Ag₅RhCa₆ [Cmmm] by DFT-r2SCAN → energy above hull 32 meV/atom, cohesive energy 2.98 eV/atom, states at Fermi level 0.58 per eV per atom, unenhanced Sommerfeld coefficient 16.6 mJ/(mol K²), density 5.10 g/cm³